| formula | functional | remark | result |
|---|---|---|---|
| Sc₀.₆Ga₀.₄O₁.₅ gate dielectric on GaN | r²SCAN with hybrid band edges | a learned potential made the glass | valence band offset (barrier for holes) 0.991 eV |
| film of Ir₃Ni on HfSiO₄ | r²SCAN with HSE06 band edges | a learned potential made the glass; doubtful | E_F − E_v at the interface 3.752 eV |
| ZrGa/InGaAs₂(001) | r²SCAN with HSE06 band edges | this method failed its lab check | E_F − E_v at the interface 0.43 eV |
| Pt(111)/Bi₂Se₃ monolayer contact | r²SCAN+rVV10 with HSE06 band edges | this method failed a lab check: a barrier's change between two contacts, against spectra | E_F − E_v at the interface 1.429 eV |
| film of Sr on Al₂O₃ | r²SCAN with HSE06 band edges | a learned potential made the glass; doubtful | E_F − E_v at the interface 5.032 eV |
| film of Au₃Sr on ZrO₂ | r²SCAN with HSE06 band edges | a learned potential made the glass; doubtful | E_F − E_v at the interface 4.15 eV |
| Nb₀.₈Ti₀.₂O₁.₄₆N₀.₆₃ gate dielectric on 4H-SiC | r²SCAN with hybrid band edges | a learned potential made the glass | valence band offset (barrier for holes) 1.013 eV |
| film of Ta₃Hf on HfO₂ | r²SCAN with HSE06 band edges | a learned potential made the glass; doubtful | E_F − E_v at the interface 4.30 eV |
| largely disordered Al3Ti on amorphous HfO2 with 7 O/nm² between them | r²SCAN with HSE06 band edges | a learned potential made the glass; doubtful | E_F − E_v at the interface 4.40 eV |
| film of Nb₃Sb on ZrO₂ | r²SCAN with HSE06 band edges | a learned potential made the glass; doubtful | E_F − E_v at the interface 3.88 eV |
| film of CoRh on HfO₂ | r²SCAN with HSE06 band edges | a learned potential made the glass; doubtful | E_F − E_v at the interface 3.252 eV |
| film of Ba₃Ti on HfO₂ | r²SCAN with HSE06 band edges | a learned potential made the glass; doubtful | E_F − E_v at the interface 4.612 eV |
| largely disordered AlBa on amorphous HfO2 | r²SCAN with HSE06 band edges | a learned potential made the glass; doubtful | E_F − E_v at the interface 4.655 eV |
| film of crystalline Zr₃WC₄ on ZrO₂, interfacial oxygen 2 nm⁻² | r²SCAN with HSE06 band edges | a learned potential made the glass; doubtful | E_F − E_v at the interface 4.175 eV |
| Hf3W on amorphous ZrO2 | r²SCAN with HSE06 band edges | a learned potential made the glass; doubtful | E_F − E_v at the interface 4.171 eV |
| VTe₂/Bi₂Se₃ monolayer contact | r²SCAN+rVV10 with HSE06 band edges | this method failed a lab check: a barrier's change between two contacts, against spectra | E_F − E_v at the interface 1.37 eV |
| film of crystalline HfTaN₂ on ZrO₂, interfacial oxygen 4.5 nm⁻² | r²SCAN with HSE06 band edges | a learned potential made the glass; doubtful | E_F − E_v at the interface 3.774 eV |
| film of crystalline Ti₃Cd on HfO₂, interfacial oxygen 4.5 nm⁻² | r²SCAN with HSE06 band edges | a learned potential made the glass; doubtful | E_F − E_v at the interface 4.356 eV |
| crystalline NbTaN2 on amorphous HfO2 with 7 O/nm² between them | r²SCAN with HSE06 band edges | a learned potential made the glass; doubtful | E_F − E_v at the interface 2.774 eV |
| W2B on β-Ga2O3(100) | r²SCAN with HSE06 band edges | this method failed its lab check | E_F − E_v at the interface 3.86 eV |
| Zr₀.₈La₀.₂O₁.₉ gate dielectric on 4H-SiC | r²SCAN with hybrid band edges | a learned potential made the glass | valence band offset (barrier for holes) 2.169 eV |
| film of Os₃Tl on ZrO₂ | r²SCAN with HSE06 band edges | a learned potential made the glass; doubtful | E_F − E_v at the interface 3.476 eV |
| film of MoZn on HfO₂ | r²SCAN with HSE06 band edges | a learned potential made the glass; doubtful | E_F − E_v at the interface 4.004 eV |
| film of Cu on ZrO₂ | r²SCAN with HSE06 band edges | a learned potential made the glass; doubtful | E_F − E_v at the interface 3.84 eV |